Simulation summary

r2SCAN run on Sc2Pd5In (space group Pbam) finished: scandium electric field gradient (Vzz) = -0.41 ×10²¹ V/m², (Vxx − Vyy)/Vzz at the Sc site = 0.89, magnitude of CQ(Sc) = 2.16 MHz, highest pure quadrupole resonance frequency of scandium = 0.424 MHz, indium electric field gradient (Vzz) = 3.35 ×10²¹ V/m², (Vxx − Vyy)/Vzz at the In site = 0.77